Calculated properties

According to r²SCAN+rVV10 shifted to the HSE06 gap, C8H9NO9Zn (P-1) has a refractive index at long wavelengths of 1.76, an electronic permittivity of 3.11, a refractive index at 589 nm of 1.82, a birefringence at long wavelengths of 0.332, a birefringence at 589 nm of 0.408 and a Abbe number of 17. According to r²SCAN+rVV10 shifted to the HSE06 gap, monoclinic Cs1 Li1 Na1 Sb1 (P2<sub>1</sub>/m) has a refractive index at long wavelengths of 2.54, an electronic permittivity of 6.44, a refractive index at 589 nm of 3.18, a birefringence at long wavelengths of 0.082, a birefringence at 589 nm of 0.366 and an onset of direct absorption at 1 per μm of 1.60 eV. At the r²SCAN shifted to the HSE06 gap level, kasolite (PbUSiO<sub>6</sub>·H<sub>2</sub>O) shows a refractive index at long wavelengths of 1.92, an electronic permittivity of 3.68, a refractive index at 589 nm of 1.96, a birefringence at long wavelengths of 0.098, a birefringence at 589 nm of 0.088 and a Abbe number of 27. Experimentally, it has a refractive index of 1.91 (kasolite, at 589 nm). According to r²SCAN+rVV10 shifted to the HSE06 gap, rhombohedral Bi1 Cs4 Pm3 S8 (R-3m) has a refractive index at long wavelengths of 2.29, an electronic permittivity of 5.24, a refractive index at 589 nm of 2.42, a birefringence at long wavelengths of 0.108, a birefringence at 589 nm of 0.143 and a Abbe number of 13. At the r²SCAN+rVV10 shifted to the HSE06 gap level, orthorhombic Cl3 I1 Pd1 Rb2 (Amm2) shows a refractive index at long wavelengths of 1.82, an electronic permittivity of 3.32, a refractive index at 589 nm of 1.90, a birefringence at long wavelengths of 0.290, a birefringence at 589 nm of 0.373 and an onset of direct absorption at 1 per μm of 2.94 eV. According to r²SCAN+rVV10 shifted to the HSE06 gap, tetragonal Nb1 P2 Se8 (P-4n2) has a refractive index at long wavelengths of 2.68, an electronic permittivity of 7.20, a refractive index at 589 nm of 3.03, a birefringence at long wavelengths of 0.268, a birefringence at 589 nm of 0.407 and an onset of direct absorption at 1 per μm of 1.84 eV. At the r²SCAN+U shifted to the HSE06 gap level, triclinic Ba1 F8 Tl2 W1 (P-1) shows a refractive index at long wavelengths of 1.74, an electronic permittivity of 3.01, a refractive index at 589 nm of 1.79, a birefringence at long wavelengths of 0.059, a birefringence at 589 nm of 0.102 and an onset of direct absorption at 1 per μm of 2.25 eV. At the r²SCAN shifted to the HSE06 gap + spin-orbit coupling level, monoclinic Bi1 In1 S1 (C2/m) shows a refractive index at long wavelengths of 3.53, an electronic permittivity of 12.4, a refractive index at 589 nm of 3.63, a birefringence at long wavelengths of 0.806, a birefringence at 589 nm of 0.652 and an onset of direct absorption at 1 per μm of 0.61 eV. According to r²SCAN shifted to the HSE06 gap, Ag3Ga2AlSe6 (I-4) has a refractive index at long wavelengths of 2.59, an electronic permittivity of 6.69, a refractive index at 589 nm of 2.89, a birefringence at long wavelengths of 0.045, a birefringence at 589 nm of 0.131 and an onset of direct absorption at 1 per μm of 1.84 eV. At the r²SCAN+U shifted to the HSE06 gap level, rhombohedral O24 P6 Ti4 V1 (R-3) shows a refractive index at long wavelengths of 1.87, an electronic permittivity of 3.49, a refractive index at 589 nm of 1.98, a birefringence at long wavelengths of 0.044, a birefringence at 589 nm of 0.170 and an onset of direct absorption at 1 per μm of 2.34 eV. According to r²SCAN shifted to the HSE06 gap + spin-orbit coupling, FrRbAt2O6 (Pm) has a refractive index at long wavelengths of 2.17, an electronic permittivity of 4.71, a refractive index at 589 nm of 2.40, a birefringence at long wavelengths of 0.160, a birefringence at 589 nm of 0.285 and an onset of direct absorption at 1 per μm of 2.11 eV. At the r²SCAN shifted to the HSE06 gap level, tetragonal Cl2 F4 Pt1 Rb2 (I4/mmm) shows a refractive index at long wavelengths of 1.71, an electronic permittivity of 2.93, a refractive index at 589 nm of 1.75, a birefringence at long wavelengths of 0.220, a birefringence at 589 nm of 0.257 and a Abbe number of 28. According to r²SCAN shifted to the HSE06 gap, monoclinic Cs1 Eu1 F6 Rb2 (C2/m) has a refractive index at long wavelengths of 1.38, an electronic permittivity of 1.92, a refractive index at 589 nm of 1.39, a birefringence at long wavelengths of 0.003, a birefringence at 589 nm of 0.004 and a Abbe number of 120. According to r²SCAN shifted to the HSE06 gap, rhombohedral Ag1 Cu1 F6 (R-3) has a refractive index at long wavelengths of 2.25, an electronic permittivity of 5.05, a refractive index at 589 nm of 2.53, a birefringence at long wavelengths of 0.087, a birefringence at 589 nm of 0.119 and an onset of direct absorption at 1 per μm of 3.11 eV. According to r²SCAN+rVV10 shifted to the HSE06 gap, triclinic C<sub>11</sub>H<sub>16</sub>Cu<sub>3</sub>N<sub>6</sub>OS<sub>3</sub> (P-1) has a refractive index at long wavelengths of 1.90, an electronic permittivity of 3.61, a refractive index at 589 nm of 2.01, a birefringence at long wavelengths of 0.389, a birefringence at 589 nm of 0.440 and an onset of direct absorption at 1 per μm of 2.22 eV. At the r²SCAN shifted to the HSE06 gap level, monoclinic Ca2 O9 Sr1 Te3 (P2<sub>1</sub>) shows a refractive index at long wavelengths of 1.83, an electronic permittivity of 3.36, a refractive index at 589 nm of 1.87, a birefringence at long wavelengths of 0.073, a birefringence at 589 nm of 0.081 and a Abbe number of 29.